Computed values

Q: What does optB86b-vdW give for RuCu [Amm2]?
A: The unit cell volume (Z = 6) is 152.5 Å³ and the volume per atom is 12.71 Å³.

Task: estimate the HSE result for La2Ru2SiGe [Imma].
Answer: volume of the conventional unit cell 524.4 Å³ and number of formula units Z 4

Task: estimate the HSE result for PdTe (palladium monotelluride) [R3m].
Answer: unit-cell volume (hexagonal axes) 402.4 Å³ and number of formula units Z 9

Q: What does HSE give for V3P [Pm-3n]?
A: The cell volume is 95.95 Å³ and the number of formula units Z is 2.

Task: estimate the vdW-DF3-opt1 result for Y4Ti4SiGe3 [I4mm].
Answer: unit-cell volume 486.0 Å³ and number of formula units Z 2

Q: What does LDA give for HfCl4 [P2/c]?
A: The volume of the unit cell (Z = 2) is 241.3 Å³.

Q: What does r2SCAN+rVV10 give for Rb2HgGe [C2/m]?
A: The cell volume (32 atoms) is 1237 Å³ and the volume per atom is 38.65 Å³.

Q: What does MS-B86bl give for HfRuGe [P-6m2]?
A: The cell volume is 49.23 Å³, the number of formula units Z is 1 and the volume per atom is 16.41 Å³.

Q: What does r²SCAN give for Ag8In3 [C2/m]?
A: The unit cell volume is 406.5 Å³, the number of formula units Z is 2 and the volume per atom is 18.48 Å³.

Task: estimate the SevenNet-l3i5 (machine-learned potential) result for Nb3Cu2Al4 [C2/m].
Answer: cell volume V (18 atoms) 280.0 Å³

Q: What does r²SCAN give for Ba3AlO4F [Pnma]?
A: The unit cell volume (Z = 4) is 623.5 Å³.

Q: What does r²SCAN give for MgMn8Si10O30 [P1]?
A: The conventional cell volume is 562.5 Å³ and the number of formula units Z is 1.

Task: estimate the PET-MAD-S 1.6 (machine-learned potential) result for V4AlSnC2 [P-6m2].
Answer: volume of the conventional unit cell (Z = 1) 101.3 Å³

Task: estimate the HSE result for FePd3Ni4 [I4/mmm].
Answer: volume of the unit cell (16 atoms) 211.1 Å³

Q: What does HISS give for Pb3BeSSe3 [Cm]?
A: The cell volume (16 atoms) is 440.8 Å³.

Q: What does r2SCAN+rVV10 give for AgBiCdO4 [P2/m]?
A: The conventional cell volume (7 atoms) is 121.0 Å³.

Q: What does r2SCAN+rVV10 give for ScZrRuCu [P4mm]?
A: The unit-cell volume is 67.70 Å³, the number of atoms in the cell is 4 and the volume per atom is 16.93 Å³.

Q: What does r²SCAN give for La2AlI3 [P21/c]?
A: The unit cell volume is 892.1 Å³ and the number of atoms in the cell is 24.

Q: What does r2SCAN+D3(BJ)-ATM give for ScTi5W2Zn4 [I4/mmm]?
A: The unit-cell volume (Z = 2) is 383.8 Å³.

Q: What does GGA-PBEsol give for Th3PbC [Pm-3m]?
A: The volume of the unit cell is 127.7 Å³ and the number of formula units Z is 1.

Task: estimate the r2SCAN+D3(BJ) result for Al4SeS3 [Cm].
Answer: unit cell volume 361.9 Å³, number of formula units Z 2 and volume per atom 22.62 Å³

Q: What does GGA-PBEsol give for Ga2SiS [I-42d]?
A: The unit cell volume is 347.8 Å³ and the number of formula units Z is 4.

Q: What does r²SCAN give for MnIrGe [P-62m]?
A: The unit cell volume (Z = 3) is 132.3 Å³.

Q: What does r²SCAN give for BaSr3Zn3 [R-3m]?
A: The volume of the conventional unit cell (hexagonal axes) is 1697 Å³ and the number of atoms in the cell is 42.